Calculated properties

crystal	symmetry	system	theory	result
CdZn2S3	Cc	S 2p photoelectron line, reference: 2H-TaS2, in space group 194	r2SCAN meta-GGA	core-level-to-VBM binding energy difference 160.83 eV; core-electron binding energy shift (ΔCEBE) 0.02 eV; core-level shift excluding final-state screening -0.67 eV; final-state relaxation component of ΔBE 0.70 eV
Sr6Rh5O15	R32	O 1s core level	HSE06 hybrid DFT	core-level-to-VBM binding energy difference 527.42 eV
ordered GaAs0.25P0.75	P-43m	P 2p3/2 photoelectron line	HSE06 hybrid DFT	core-level-to-VBM binding energy difference 128.09 eV
MgB2C2	Cmce	C 1s photoelectron line, reference: graphite, in space group 194	r2SCAN meta-GGA	core-level-to-VBM binding energy difference 281.76 eV; core-electron binding energy shift (ΔCEBE) -2.64 eV; core-level shift excluding final-state screening -2.42 eV; final-state relaxation component of ΔBE -0.22 eV
ordered Hf0.75Zr0.25O2	P1	Zr 3d photoelectron line, reference: zirconium, in space group 194	r2SCAN meta-GGA	core-level-to-VBM binding energy difference 179.76 eV; core-electron binding energy shift (ΔCEBE) 0.96 eV; core-level shift excluding final-state screening -1.16 eV; final-state relaxation component of ΔBE 2.12 eV
Mg5ZnO6	C2/m	Mg 2p photoelectron line, reference: magnesium, in space group 194	r2SCAN meta-GGA	core-level-to-VBM binding energy difference 48.08 eV; core-electron binding energy shift (ΔCEBE) -1.42 eV; core-level shift excluding final-state screening -3.69 eV; final-state relaxation component of ΔBE 2.27 eV
ordered CdTe0.5Se0.5	P-4m2	Se 3d photoelectron line, reference: 2H-NbSe2, in space group 194	r2SCAN meta-GGA	core-level-to-VBM binding energy difference 53.31 eV; core-electron binding energy shift (ΔCEBE) 0.21 eV; core-level shift excluding final-state screening -0.34 eV; final-state relaxation component of ΔBE 0.55 eV
SeS2	P1	Se 3d5/2 core level	HSE06 hybrid DFT	core-level-to-VBM binding energy difference 53.60 eV
GaAs	-	As 3d5/2 photoelectron line	HSE06 hybrid DFT	core-level-to-VBM binding energy difference 40.06 eV
BaNb2O6	C2221	O 1s core level	HSE06 hybrid DFT	core-level-to-VBM binding energy difference 526.24 eV
Ba3WO6	Fm-3m	O 1s photoelectron line, reference: IrO2, in space group 136	r2SCAN meta-GGA	core-level-to-VBM binding energy difference 527.58 eV; core-electron binding energy shift (ΔCEBE) -2.42 eV; core-level shift excluding final-state screening -3.72 eV; final-state relaxation component of ΔBE 1.30 eV
SrCu2O2	I41/amd	Sr 3d5/2 photoelectron line	HSE06 hybrid DFT	core-level-to-VBM binding energy difference 131.08 eV
Pb3SnTe4	Pm-3m	Te 3d core level, reference: NiTe2, in space group 164	r2SCAN meta-GGA	core-level-to-VBM binding energy difference 572.61 eV; core-electron binding energy shift (ΔCEBE) -0.01 eV; core-level shift excluding final-state screening -0.48 eV; final-state relaxation component of ΔBE 0.46 eV
cubic ZrOS	-	Zr 3d photoelectron line, reference: zirconium, in space group 194	r2SCAN meta-GGA	core-level-to-VBM binding energy difference 180.29 eV; core-electron binding energy shift (ΔCEBE) 1.49 eV; core-level shift excluding final-state screening 0.09 eV; final-state relaxation component of ΔBE 1.40 eV
Bi2In4S9	P21/m	S 2p3/2 photoelectron line	HSE06 hybrid DFT	core-level-to-VBM binding energy difference 159.74 eV